Computed values

| Compound | Symmetry | Functional | Remark | Result |
|---|---|---|---|---|
| rhombohedral Au2AsCl | #160 | PBEsol+D4 | - | volume of the unit cell (hexagonal axes, Z = 3) 262.6 Å³ |
| rhombohedral SrAgCuZn | #160 | optB88-vdW | - | volume of the unit cell (hexagonal axes, 12 atoms) 274.4 Å³ |
| tetragonal PbSnTe2 | #123 | r2SCAN+rVV10 | - | volume of the unit cell (Z = 1) 132.0 Å³ |
| orthorhombic CaMn2Co5 | #63 | r²SCAN | - | volume of the unit cell (96 atoms) 1462 Å³ |
| monoclinic Ag3Al7 | #12 | r²SCAN | - | volume of the unit cell 327.2 Å³; number of formula units Z 2 |
| rhombohedral CClN | #160 | SevenNet-0+D3(BJ) (machine-learned potential) | - | volume of the unit cell (hexagonal axes) 185.5 Å³; number of atoms in the cell 9 |
| orthorhombic Pb(SCN)Cl | #62 | r2SCAN+rVV10 | - | volume of the unit cell 409.0 Å³; number of atoms in the cell 20 |
| monoclinic Ba3Bi2Se6 | #12 | r²SCAN | - | volume of the unit cell 1474 Å³; number of atoms in the cell 44; volume per atom 33.51 Å³ |
| rhombohedral Cu3Zr3Te8 | #166 | r²SCAN | - | volume of the unit cell (hexagonal axes, Z = 3) 1179 Å³; volume per atom 28.08 Å³ |
| orthorhombic Ta3VRh2 | #42 | HISS | - | volume of the unit cell 388.7 Å³; number of atoms in the cell 24; volume per atom 16.20 Å³ |
| hexagonal YNi2B | #180 | GGA-PBE | - | volume of the unit cell 162.5 Å³; number of atoms in the cell 12 |
| monoclinic Ca2Ni2Ga3 | #12 | GGA-PBEsol | - | volume of the unit cell 249.5 Å³; number of formula units Z 2 |
| rhombohedral ordered In0.8Ga0.2Sb | #160 | GGA-PBE | - | volume of the unit cell (hexagonal axes) 1057 Å³; number of atoms in the cell 30; volume per atom 35.23 Å³ |
| TaWMoRu | F-43m | LDA | - | volume of the unit cell 241.4 Å³; number of atoms in the cell 16 |
| orthorhombic CoBiS | #31 | HSE06 | - | volume of the unit cell (Z = 2) 108.4 Å³ |
| rhombohedral Bi6SbO12 | #148 | r²SCAN | - | volume of the unit cell (hexagonal axes, Z = 3) 869.8 Å³ |
| trigonal InB5N6 | #156 | GGA-PBE | - | volume of the unit cell (Z = 1) 89.65 Å³ |
| TlMn2S4 | P2/m | r²SCAN | - | volume of the unit cell (Z = 1) 158.8 Å³; volume per atom 22.68 Å³ |
| monoclinic Mg4Ag5Ga2 | #10 | r²SCAN | - | volume of the unit cell 199.8 Å³; number of formula units Z 1 |
| tetragonal BaCu2FeS4 | #121 | GGA-PBEsol | - | volume of the unit cell (16 atoms) 324.7 Å³ |
| monoclinic C6H4ClCu2N5 | #9 | r2SCAN+rVV10 | - | volume of the unit cell 767.5 Å³; number of formula units Z 4 |
| AlIn2Se2P2 | C2/m | GGA-PBEsol | - | volume of the unit cell 299.4 Å³; number of formula units Z 2 |
| orthorhombic EuCdGeSe4 | #40 | revPBE+D3 | - | volume of the unit cell 723.8 Å³; number of formula units Z 4; volume per atom 25.85 Å³ |
| SnSi4C | Imm2 | r2SCAN+SOC | - | volume of the unit cell 222.4 Å³; number of atoms in the cell 12 |
| monoclinic MgWO4 | #12 | r2SCAN+U | - | volume of the unit cell 646.1 Å³; number of formula units Z 8; volume per atom 13.46 Å³ |
| triclinic C4H12O10Sr | #2 | r2SCAN+rVV10 | - | volume of the unit cell (54 atoms) 487.6 Å³; volume per atom 9.030 Å³ |
| monoclinic Bi8ZrSi7O28 | #8 | r2SCANh | - | volume of the unit cell (Z = 2) 1243 Å³ |
| FeCo3 | P4/mmm | GGA-PBEsol | - | volume of the unit cell 42.36 Å³; number of atoms in the cell 4 |
| L12 MnZn3 | Pm-3m | GGA-PBE | not the ground state | volume of the unit cell 55.08 Å³; number of atoms in the cell 4 |
| monoclinic SnGeS2Te2 | #6 | PBE+D3(BJ) | - | volume of the unit cell 150.3 Å³; number of atoms in the cell 6; volume per atom 25.05 Å³ |
| tetragonal SmRhSi3 | #107 | r²SCAN | - | volume of the unit cell (Z = 2) 172.2 Å³ |
| hexagonal Ce3Ga3Ge2O10S3 | #190 | LDA | - | volume of the unit cell (42 atoms) 622.0 Å³ |